First-principles data

YAlO3 in Pnma was studied in DFT-PBE, where its unit cell volume equals 209.2 Å³ and its number of formula units Z equals 4.